{"compound": "GeAs2Te4", "space_group": "No. 166", "method": "GLLB-SC", "calculated E_g,dir − E_g (GLLB-SC) [eV]": 0.19}